Ag2In2SeS3 [C2, no. 5] was studied in r2SCAN+rVV10 and r2SCAN (remark: signs depend on the cell's orientation), where its piezoelectric stress coefficient (e14) equals 0.06 C/m², its piezoelectric stress coefficient (e16) equals -0.31 C/m², its piezoelectric stress coefficient (e21) equals -0.30 C/m², its piezoelectric stress coefficient (e22) equals -0.06 C/m², its piezoelectric stress coefficient (e23) equals 0.27 C/m² and its piezoelectric stress coefficient (e25) equals 0.18 C/m².
A (110) surface slab of MoRu2Al intermetallic (around 8 angstroms thick, outermost ruthenium swapped out for platinum) was studied in HSE, where its calculated band gap equals 0.00 eV.
Mg6SnAl intermetallic [P4/mmm, no. 123] (cell parameters taken from Mg6GaAl) was studied in SevenNet-l3i5 (machine-learned potential), where its bulk modulus equals 51 GPa.
Within HISS, InSiTe3 [C2/m, no. 12] is found to have a calculated smallest direct gap of 1.420 eV.
Within r²SCAN, cobalt nickel silicide (CoNiSi4) [R-3m, no. 166] is found to have a rms displacement along one axis at 298 K (Co) of 0.060 Å, a rms displacement along one axis at 298 K (Ni) of 0.064 Å and a rms displacement along one axis at 298 K (Si) of 0.066 Å.
Zr3S2Se4 [R3, no. 146] was studied in SevenNet-l3i5+D3(BJ) (machine-learned potential), where its lowest optical phonon at the zone centre (negative if imaginary) equals 66.13 cm⁻¹.
Within r2SCAN+rVV10, non-crystalline gallium-germanium-selenium (5 at.% Ga, 23 at.% Ge and 72 at.% Se) (remark: a learned potential made the glass; this method failed its lab check; its conductivities tend to be low) is found to have a Allen-Feldman thermal conductivity at 300 K of 0.143 W/(m K) and a thermal diffusivity at 300 K of 0.114 mm²/s.
Within r²SCAN, the (10-11) facet of Gd5Rh11 intermetallic [P3m1, no. 156] is found to have a surface energy of 1.73 J/m².
barium bismuth indium bromide (BaBiInBr6) [P-31c, no. 163] was studied in r2SCAN+rVV10, where its field gradient Vzz (Br) equals 21.8 ×10²¹ V/m², its field gradient's asymmetry (Br) equals 0.45, its quadrupole coupling size (Br) equals 162 MHz and its highest NQR line (Br) equals 83.9 MHz.
Within r²SCAN, lanthanum nickel phosphide (LaNi4P12) [Im-3, no. 204] is found to have a field gradient Vzz (La) of 0.00 ×10²¹ V/m², a field gradient Vzz (Ni) of 0.76 ×10²¹ V/m², a field gradient's asymmetry (Ni) of 0.00, a quadrupole coupling size (Ni) of 2.98 MHz, a highest NQR line (Ni) of 1.49 MHz and a field gradient Vzz (P) of 3.75 ×10²¹ V/m².
nickel(II) tellurite [Pnma, no. 62] was studied in r2SCAN+U shifted to the HSE06 gap, where its refractive index at 589 nm (along a) equals 2.24, its refractive index at 589 nm (along b) equals 2.38 and its refractive index at 589 nm (along c) equals 2.33.
Ca4ScMg5 intermetallic [P4/mmm, no. 123] was studied in r²SCAN, where its formation energy equals -0.06 eV per atom.
ScCu4In [F-43m] (+2.4% uniaxial strain along [001], other dimensions held) was studied in r²SCAN, where its lowest optical phonon at the zone centre (negative if imaginary) equals 104.2 cm⁻¹.
Within r2SCAN+rVV10, K2MgSn2S6 [C2/m] is found to have an isochoric specific heat at 298 K of 0.474 J/(g K).
Within r²SCAN, MoRh2Cu intermetallic [Pmmn, no. 59] is found to have a shear modulus of 92.6 GPa, a Young's modulus of 248 GPa, a Poisson ratio of 0.34, a density of 11.2 g/cm³, a hydrostatic bulk modulus of 260 GPa and a universal anisotropy index of 0.38.
Ag3SiSe4 [Pmn2_1, no. 31] was studied in r2SCAN+rVV10, where its electrons per atom (filled shells, Ag 4d) equals 9.8, its band centre from the Fermi level (filled shells, Ag 4d) equals -3.66 eV, its electrons per atom (filled shells, Si 3p) equals 2.3, its electrons per atom (filled shells, Se 4p) equals 4.6 and its band centre from the Fermi level (filled shells, Se 4p) equals -2.83 eV.
Within r²SCAN, potassium titanium selenide (KTi12Se16) [P-1, no. 2] is found to have a density of 5.04 g/cm³, an energy above competing phases of -14 meV/atom, a cohesive energy of 4.76 eV/atom and a states at Fermi level of 0.26 per eV per atom.
RbK3O(NO2)2 [Immm, no. 71] was studied in r²SCAN, where its nearest neighbours (N–O) equals 1.26 Å, its nearest neighbours (K–O) equals 2.54 Å and its nearest neighbours (Rb–O) equals 2.76 Å.
Within r2SCAN+U, potassium plutonium bromide (K2PuBr6) [C2/m, no. 12] is found to have a field gradient Vzz (K) of -0.61 ×10²¹ V/m², a field gradient's asymmetry (K) of 0.40, a quadrupole coupling size (K) of 0.895 MHz and a highest NQR line (K) of 0.459 MHz.
Within r2SCAN+rVV10, barium tantalum phosphide (Ba4TaP4) [P4_2/nmc, no. 137] is found to have a calculated band gap of 0.00 eV.
Within AM05, Ti4InC2O [P-6m2] is found to have a volume of 12.2 Å³ per atom.
Na2CuP4O12 [C2/c, no. 15] was studied in r2SCAN and HSE06, where its strongest infrared line equals 888 cm-1, its strongest infrared line's intensity equals 2520 km/mol, its total infrared intensity equals 12116 km/mol and its highest polar longitudinal frequency equals 1323 cm-1.
Within r2SCAN+U, cadmium nickel rhodium fluoride (CdNiRhF6) [P-31c, no. 163] is found to have an energy above hull of 132 meV/atom and a density of 5.44 g/cm³.
Within r²SCAN, CaNi2Zn5 [Immm] is found to have a width of hyperbolic range of 0.00 eV and a mean interband ε2 from 800 to 2500 nm of 44.
HfCuZn intermetallic [Immm, no. 71] was studied in r²SCAN, where its formation energy equals -0.19 eV per atom.
Within r²SCAN, the (221) CsCl-type TiTc surface is found to have a surface energy of 2.88 J/m².
Ca4AgAu3 intermetallic [I4/mmm, no. 139] was studied in r²SCAN, where its states at Fermi level with spin-orbit coupling equals 0.64 per eV per atom.
beryllium manganese fluoride (Be2MnF6) [C2/c, no. 15] was studied in r2SCAN+U, where its Curie Weiss temperature equals 4.1 K.
AsTeSe4 [C2/m] was studied in r2SCAN+rVV10, where its elastic constant (C46) equals 1.6 GPa.
FeInCr2O8 [C2/m] was studied in r2SCAN+U, where its bulk over shear modulus equals 1.90, its longitudinal sound speed equals 5.86 km/s, its transverse sound speed equals 3.26 km/s, its mean sound speed equals 3.63 km/s, its Debye temperature equals 463 K and its minimum lattice thermal conductivity equals 1.3 W/(m K).
Within r²SCAN, Co3ZnIn2 intermetallic [P4/mmm, no. 123] is found to have a log moment slope with log volume of 1.97 and a hydrostatic bulk modulus of 113 GPa.
Zn4Hg3Se3Te4 [R3m, no. 160] (under biaxial strain of -2% in the (0001) plane) was studied in AM05, where its calculated band gap equals 0.00 eV.